Task: estimate the r²SCAN result for Hf4Ir3Cu (I4/mmm).
Answer: DOS at the Fermi level (SOC included) 0.54 per eV per atom and cohesive energy per atom with spin-orbit coupling (SOC) 6.71 eV/atom

Q: What does r²SCAN give for the Nb-Pt-Zn compound Nb$_2$PtZn (Pmmm)?
A: The DOS at the Fermi level (SOC included) is 0.62 per eV per atom and the cohesive energy per atom with spin-orbit coupling (SOC) is 5.24 eV/atom.

Task: estimate the r²SCAN result for the Hf-Zr compound Hf$_4$Zr$_3$ (P6$_3$/m).
Answer: DOS at the Fermi level (SOC included) 0.71 per eV per atom and cohesive energy per atom with spin-orbit coupling (SOC) 5.83 eV/atom

Q: What does r²SCAN give for the Sr-Mg-Au-In compound Sr$_2$MgAu$_4$In$_3$ (P$\bar{4}$m2)?
A: The DOS at the Fermi level (SOC included) is 0.53 per eV per atom.

Task: estimate the r²SCAN result for the hafnium zirconium cobalt arsenide Hf$_3$Zr$_3$CoAs$_2$ (P$\bar{6}$2m).
Answer: DOS at the Fermi level (SOC included) 0.68 per eV per atom

Q: What does r²SCAN give for Ag8Zn2Sn (P2/m)?
A: The DOS at the Fermi level (SOC included) is 0.27 per eV per atom.

Q: What does r2SCAN+rVV10 give for TlAgHgCl5 (C2/c)?
A: The DOS at the Fermi level (SOC included) is 0.12 per eV per atom.

Q: What does r²SCAN give for the thorium copper germanide ThCu$_2$Ge$_2$ (I4/mmm)?
A: The DOS at the Fermi level (SOC included) is 0.30 per eV per atom.

Task: estimate the r2SCAN+rVV10 result for the cesium cadmium americium telluride CsCdAmTe$_3$ (Cmcm).
Answer: DOS at the Fermi level (SOC included) 0.50 per eV per atom

Q: What does r²SCAN give for Nb5VPt2 (P-4m2)?
A: The DOS at the Fermi level (SOC included) is 1.02 per eV per atom and the cohesive energy per atom with spin-orbit coupling (SOC) is 6.29 eV/atom.

Q: What does r²SCAN give for the La-Mg-Sn compound La$_2$MgSn$_2$ (P4/mbm)?
A: The DOS at the Fermi level (SOC included) is 0.42 per eV per atom.

Task: estimate the r²SCAN result for La2Pt4GaAl (P-3m1).
Answer: DOS at the Fermi level (SOC included) 0.43 per eV per atom

Q: What does r²SCAN give for the tantalum vanadium carbide TaVC$_2$ (R$\bar{3}$m)?
A: The DOS at the Fermi level (SOC included) is 0.35 per eV per atom and the cohesive energy per atom with spin-orbit coupling (SOC) is 7.43 eV/atom.

Task: estimate the r²SCAN result for the hafnium niobium copper silicide HfNbCu$_2$Si$_4$ (P4mm).
Answer: DOS at the Fermi level (SOC included) 0.17 per eV per atom and cohesive energy per atom with spin-orbit coupling (SOC) 5.31 eV/atom

Task: estimate the r2SCAN+rVV10 result for Sn$_2$PTe (R$\bar{3}$m).
Answer: DOS at the Fermi level (SOC included) 0.51 per eV per atom

Q: What does r²SCAN give for the La-Au-In compound La$_2$Au$_2$In$_3$ (C2/m)?
A: The DOS at the Fermi level (SOC included) is 0.62 per eV per atom.